r2SCAN meta-GGA gives TmRu2Si2 in I4/mmm an ε2^inter(0.5 eV) of 36, an ε2^inter(0.75 eV) of 31, an ε2^inter(1 eV) of 23, an ε2^inter(1.25 eV) of 16, an ε2^inter(1.5 eV) of 9.8 and an ε2^inter(2 eV) of 15.
r2SCAN meta-GGA gives LaNiPdSnSb in P4/nmm a density of states at the Fermi level with spin-orbit coupling of 0.40 per eV per atom.
r2SCAN meta-GGA predicts that Zr2Co3Ir in R-3m has a bulk modulus K of 175 GPa.
r2SCAN meta-GGA predicts that monoclinic silver carbonate has a bulk modulus K of 65 GPa.
r2SCAN meta-GGA predicts that La2CoIr4P3 in P-4m2 has a heat of formation of -0.96 eV/atom.
HSE06 hybrid DFT predicts that BaIn4Se7 in Pmn21 has a calculated direct band gap of 2.08 eV.
r2SCAN+rVV10 gives ordered WP2Te0.5Se1.5 in Pm a theoretical density of 6.51 g cm⁻³, a formation energy ΔEcp relative to the most competing phases of 100 meV/atom and an E_coh of 4.41 eV/atom.
In experiments on unstrained Ta2N (hexagonal, P63/mmc), the density is 15600 kg/m³, or 15.6 g/cm³. In experiments on unstrained Ta2N (β, P-31m), a = 5.285, c = 4.919 Å. r2SCAN meta-GGA predicts that Ta2N in P-31m (-0.75% biaxial strain in the (0001) plane) has a unit-cell edge length a of 5.250 Å, a unit-cell parameter c of 4.966 Å, a theoretical density of 15.80 g cm⁻³, a mean nearest-neighbor separation of 2.141 Å, a shortest N–neighbor distance in the first coordination shell of 2.137 Å and a distance from nitrogen to the furthest atom in its first coordination sphere of 2.155 Å.
the study of a defect (r2SCAN+rVV10, against HSE06's band edges) predicts that a H(i) center in Cu2ZnGeTe3S in Cm has a defect formation energy at mid-gap under the most favorable growth conditions of 1.65 eV.
r2SCAN meta-GGA predicts that Zr6Zn23C in Fm-3m has a bulk modulus K of 117 GPa.
r2SCAN+rVV10 gives Tl4H4Te2O10·10H2O in P-1 a per-atom electron population of the occupied Te(5s) states of 0.7, a centroid of the occupied Te 5s PDOS (E_VBM = 0) of -9.85 eV, a per-atom electron population of the occupied Te(5p) states of 1.3, a centroid of the occupied Te 5p PDOS (E_VBM = 0) of -5.52 eV, a per-atom electron population of the occupied O(2p) states of 5.0 and a centroid of the occupied O 2p PDOS (E_VBM = 0) of -3.08 eV.
HISS gives Mg2Cd2SSe3 in P3m1 a frequency of the lowest Γ-point optical mode (negative values denote imaginary frequencies) of 34.59 cm⁻¹.
r2SCAN+U gives Zr15VO32 in P1 a ΔE to next VB (same spin) of 0.87 eV and an energy separation between the spin-up and spin-down valence-band maxima of 0.91 eV.
r2SCAN with HSE06 band edges gives a N(O) center in ordered Hf0.5Zr0.5O2 in P21 (Wyckoff position 2a (0.43, 0.14, 0.37)) (remark: further charges may be stable) a no. of unpaired e⁻ (charge +3) of 0.00, a no. of unpaired e⁻ (charge +2) of 1, a no. of unpaired e⁻ (charge 0) of 1 and a no. of unpaired e⁻ (charge -1) of 0.00.
r2SCAN+rVV10 gives Pnma LaScO3(100) on P-6m2 WC(10-10) (remark: an idealized interface; this method failed its lab check) a relaxed-ion inverse interface capacitance of 0.8 m²/F and a relaxed-ion interfacial contribution to the equivalent oxide thickness of 0.3 Å.
r2SCAN + SOC gives Sb4SiTe7 in P-3m1 (remark: The undoped crystal's own electrons and holes change the coefficient by 10 μV/K or more up to 10¹⁸ per cm³ at 300 K, up to 10¹⁹ at 600 K and up to 10²⁰ at 900 K, and the second set's often at heavier doping and lower temperature too. Those values hang on the gap, and on giving electrons and holes the same relaxation time. r2SCAN usually makes a gap too narrow. HSE06 gives these bands a gap of 0.08 eV) an intrinsic carrier concentration ni at T = 300 K of 1.2e+18 cm⁻³, an intrinsic carrier concentration ni at T = 600 K of 1.1e+19 cm⁻³ and an intrinsic carrier concentration ni at T = 900 K of 3.6e+19 cm⁻³.
r2SCAN meta-GGA gives V6CrFe2 in P-3m1 a heat of formation of -0.02 eV/atom.
As measured, Ba4Ga4SnSe12 (P-421c) has a band gap of 2.16 eV (tetragonal). G0W0 from r2SCAN, plus r2SCAN's shift by spin-orbit coupling gives Ba4Ga4SnSe12 in P-421c (geometry optimized at the r²SCAN+rVV10 level) a calculated direct band gap of 2.79 eV.
r2SCAN meta-GGA predicts that AgVTeO6 in P-31c (remark: has imaginary modes) has an ε∞ of 8.12, a RI of 2.85, a refractive index anisotropy (Δn) of 0.409, a reflectivity below the band gap of 0.231, a high-frequency polarizability α∞ of 19.0 Å³ per formula unit and an ωLO,max of 691 cm⁻¹.
HSE06 hybrid DFT gives Sr3Al2In4 in C2/m a volume of 29.2 Å3/atom.
r2SCAN+rVV10 predicts that amorphous Sn44Al35In21 oxide (remark: a learned potential made the glass) has a Cahill–Pohl κ_min at 300 K of 1.0 W m⁻¹ K⁻¹, a Cahill–Pohl κ_min in the high-temperature limit of 1.2 W m⁻¹ K⁻¹, a longitudinal speed of sound of 5.61 km s⁻¹ and a transverse sound speed cT of 2.98 km s⁻¹.
r2SCAN meta-GGA predicts that ordered HfGa1.5Al1.5 in Pmmm has a plasma energy of 6.75 eV, a Fermi-surface rms average of vF of 8.49 ×10⁵ m/s, a product of resistivity and mean free path of 9.98 ×10⁻¹⁶ Ω m², a minimum unscreened plasma frequency of 6.52 eV, a maximum plasma frequency of 7.12 eV and a ρλ product along the best axis of 9.24 ×10⁻¹⁶ Ω m².
PET-OMat-S (machine-learned potential) gives HfAu4 in I4/m (uniaxially strained by +1% along [001], zero transverse strain) a frequency of the lowest Γ-point optical mode (negative values denote imaginary frequencies) of 66.00 cm⁻¹.
r2SCAN meta-GGA gives FeB-type titanium monosilicide (-1% (001) biaxial strain) a λe-ph of 0.117 and a 300 K electron mean free path of 16.33 nm.